According to r²SCAN+rVV10, CsCl-type InTe has a DOS at E_F with SOC of 0.63 per eV per atom.
At the PBEsol level, monoclinic Sn2PbCdTe4 (P2/m) (on the lattice of MgPbSn2Te4) shows a minimum optical phonon frequency ω_min at the Γ point (imaginary modes negative) of 25.89 cm-1.
At the r2SCAN level, a neutral In antisite on the Cu site (In_Cu) in tetragonal InCu2O4 (I41/a) (28-atom cell, from the pure elements) shows a ΔE_f of -1.09 eV.
At the r2SCAN level, monoclinic PdLaKO3 (C2/m) (remark: without LO-TO splitting) shows an ω_max(Γ) of 607 cm-1.
According to r2SCAN, NaMg3Al6Si6O18(BO3)3(OH)4 (R3m) has a 2p orbital population per B atom (occupied states) of 1.0, an occupied B 2p band centre relative to the VBM of -4.35 eV, a 2p orbital population per O atom (occupied states) of 5.2 and an occupied O 2p band centre relative to the VBM of -3.04 eV.
At the WC level, tetragonal Al3Ti (P4/mmm) shows a DOS near E_F (about ±0.2 eV) of 0.775 states/eV per atom and a mean Fermi velocity ⟨v_F⟩ of 3.856 10⁵ m/s.
At the r2SCAN level, cubic ordered Sr0.25Ca0.75O (Pm-3m) (+3% biaxial strain in the (001) plane) shows a static k value of 28.8.
At the r2SCAN level, tetragonal AuCa5Si2 (I4/mcm) shows a N(E_F) of 0.50 per eV per atom.
At the r2SCAN level, V4ZnAl (P4/mmm) shows a mean atoms-in-molecules (AIM) charge on V of 0.24 e, a mean atoms-in-molecules (AIM) charge on Zn of -0.77 e and a mean atoms-in-molecules (AIM) charge on Al of -0.19 e.
According to rigid-ion Morse (force field), orthorhombic ZnMgGeO4 (Imma) has a volume of 10.2 Å^3/atom.
According to GW (G0W0 from r²SCAN), rhombohedral InCuF6 (R-3) has a quasiparticle renormalization factor Z at the VBM of 0.71 and a quasiparticle renormalization factor Z at the CBM of 0.67.
At the r2SCAN level, hexagonal NiHf5Sb3 (P63/mcm) shows an average Bader volume per Hf atom of 15.7 Å3, an average Bader volume per Ni atom of 17.6 Å3 and an average Bader volume per Sb atom of 27.8 Å3.
According to r2SCAN, trigonal SnCsSbF6 (P3) has a mean atoms-in-molecules (AIM) charge on Cs of 0.94 e, a mean atoms-in-molecules (AIM) charge on Sn of 1.57 e, a mean atoms-in-molecules (AIM) charge on Sb of 2.22 e and a mean atoms-in-molecules (AIM) charge on F of -0.79 e.
According to r²SCAN shifted to the HSE06 gap, monoclinic OsAc2NaO6 (P21/c) has a computed optical absorption onset relative to E_g of 0.25 eV, a threshold energy for direct absorption of 10 per micrometer of 2.91 eV, an α_direct at λ = 589 nm of 0.00 per μm and an ideal solar cell efficiency η (thickness L = 0.5 μm, direct absorption) of 6.0 %.
According to r2SCAN, Rb3AuSn4 (Pmmn) has an effective electron mass in the c direction of 0.34 m_0, a m_e* along a of 0.39 m_0 and an electron mass parallel to the b-axis of 1.2 m_0.
According to r²SCAN with HSE06 band edges, a F atom occupying an O lattice site (F_O) in monoclinic ZnC2O4 (P21/c) (site 4e at 0.2 0.2 0.82) (remark: further charges may be stable) has an unpaired-spin count for q = +1 of 0.00, an unpaired-spin count for q = 0 of 1 and an unpaired-spin count for q = -1 of 0.00.